Calculated properties

NbRhAs2 (space group Pnma) by DFT-r2SCAN => real permittivity ε′ at 633 nm 9.6, imaginary dielectric function ε2(633 nm) 18
Cu3F12PdTl2 (space group C2, #5) by DFT-HSE06 => largest unsigned sphere-projected magnetic moment among copper sites 0.83 μB
K2GaAlTe4 (space group I-4) by r2SCAN+rVV10 => volume per atom 35.1 A^3/atom
Ni3Pd2V2 (space group C2/m, #12) by DFT-r2SCAN => B0 211 GPa
BiCuLa2S5 (space group Pnma, #62) by HSE06 with spin–orbit coupling => thermopower S (undoped, a direction, 900 K) 350 μV K⁻¹, Sb (undoped, 900 K) -554 μV K⁻¹, Sc (undoped, 900 K) 324 μV K⁻¹
AlAuPdPt (space group P4mm, #99) by DFT-r2SCAN => elastic tensor component C11 256 GPa, elastic tensor component C12 137 GPa, elastic tensor component C13 156 GPa, elastic tensor component C33 220 GPa, elastic tensor component C44 60.9 GPa, elastic tensor component C66 47.5 GPa
o-CsCu5S3 by DFT-r2SCAN => E above hull 11 meV atom⁻¹, cohesive energy Ec 3.70 eV/atom, volumetric mass density 5.39 g/cm³
Fm-3m LiBr(100)/R-3m KPrTe2(0001) heterointerface, lattice match 2 by r2SCAN+rVV10 with HSE06 band edges (remark: 4f levels left out) => valence band offset ΔEv (positive if lower in the substrate) -4.38 eV, conduction band offset ΔEc (positive if lower in the substrate) 0.152 eV